When AcOF [F$\bar{4}$3m] is calculated with HSE06 hybrid DFT, the calculated VBM–CBM gap is 5.77 eV.